{"formula": "LaWBO6", "sg": "P21", "xc": "harmonic phonons in HSE06 (as a correction to r²SCAN's)", "vibrational entropy at 298 K by HSE06 [J/(mol K)]": 180.0, "harmonic heat capacity at 298 K by HSE06 [J/(mol K)]": 153.9, "ratio of the lowest phonon gap's upper edge to its lower (1 if there is no gap) by HSE06": 1.08, "highest phonon at Γ without the LO shift by HSE06 [cm⁻¹]": 1480, "most imaginary phonon (negative, or 0 if there is none) by HSE06 [cm⁻¹]": 0, "lowest optical phonon at Γ (negative if imaginary) by HSE06 [cm⁻¹]": 57}
{"formula": "EuTm2O4", "sg": "Pnma", "xc": "harmonic phonons in HSE06 (as a correction to r²SCAN's, with PBEsol+U's Born charges)", "vibrational entropy at 298 K by HSE06 [J/(mol K)]": 174.3, "harmonic heat capacity at 298 K by HSE06 [J/(mol K)]": 146.3, "ratio of the lowest phonon gap's upper edge to its lower (1 if there is no gap) by HSE06": 1.09, "highest phonon at Γ without the LO shift by HSE06 [cm⁻¹]": 618, "most imaginary phonon (negative, or 0 if there is none) by HSE06 [cm⁻¹]": 0, "lowest optical phonon at Γ (negative if imaginary) by HSE06 [cm⁻¹]": 52}
{"formula": "SrCd3O4", "sg": "No. 166", "xc": "harmonic phonons in HSE06 (as a correction to r²SCAN's)", "vibrational entropy at 298 K by HSE06 [J/(mol K)]": 224.8, "harmonic heat capacity at 298 K by HSE06 [J/(mol K)]": 177.6, "ratio of the lowest phonon gap's upper edge to its lower (1 if there is no gap) by HSE06": 1, "highest phonon at Γ without the LO shift by HSE06 [cm⁻¹]": 476, "most imaginary phonon (negative, or 0 if there is none) by HSE06 [cm⁻¹]": 0, "lowest optical phonon at Γ (negative if imaginary) by HSE06 [cm⁻¹]": 69}
{"formula": "Ca4Ta2O9", "sg": "P-3c1", "xc": "harmonic phonons in HSE06 (as a correction to r²SCAN's)", "vibrational entropy at 298 K by HSE06 [J/(mol K)]": 294, "harmonic heat capacity at 298 K by HSE06 [J/(mol K)]": 291, "ratio of the lowest phonon gap's upper edge to its lower (1 if there is no gap) by HSE06": 1, "highest phonon at Γ without the LO shift by HSE06 [cm⁻¹]": 788, "most imaginary phonon (negative, or 0 if there is none) by HSE06 [cm⁻¹]": 0, "lowest optical phonon at Γ (negative if imaginary) by HSE06 [cm⁻¹]": 65}
{"formula": "Sr4MnTiO8", "sg": "No. 65", "xc": "harmonic phonons in HSE06 (as a correction to r²SCAN's, with PBEsol+U's Born charges)", "vibrational entropy at 298 K by HSE06 [J/(mol K)]": 300, "harmonic heat capacity at 298 K by HSE06 [J/(mol K)]": 283, "ratio of the lowest phonon gap's upper edge to its lower (1 if there is no gap) by HSE06": 1, "highest phonon at Γ without the LO shift by HSE06 [cm⁻¹]": 818, "most imaginary phonon (negative, or 0 if there is none) by HSE06 [cm⁻¹]": 0, "lowest optical phonon at Γ (negative if imaginary) by HSE06 [cm⁻¹]": 119}
{"formula": "Cr2TeO6", "sg": "P42/mnm", "xc": "harmonic phonons in HSE06 (as a correction to r²SCAN's, with PBEsol+U's Born charges)", "vibrational entropy at 298 K by HSE06 [J/(mol K)]": 124.2, "harmonic heat capacity at 298 K by HSE06 [J/(mol K)]": 153.9, "ratio of the lowest phonon gap's upper edge to its lower (1 if there is no gap) by HSE06": 1.17, "highest phonon at Γ without the LO shift by HSE06 [cm⁻¹]": 811, "most imaginary phonon (negative, or 0 if there is none) by HSE06 [cm⁻¹]": 0, "lowest optical phonon at Γ (negative if imaginary) by HSE06 [cm⁻¹]": 140}